{"formula": "Co3Ga", "sg": "I4/mmm", "xc": "r2SCAN + spin-orbit coupling", "spin magnetisation [T]": 1.26}
{"formula": "MnFe3Pd12", "sg": "P4/mmm", "xc": "r2SCAN + spin-orbit coupling", "spin magnetisation [T]": 0.92}